orthorhombic SnCu₂Rb₂Te₄ (No. 42) | HSE06 | net moment per formula unit 0.00 μB
Cu2CdSiSe4 (I-4) | HSEsol | net magnetic moment 0.00 μB/formula unit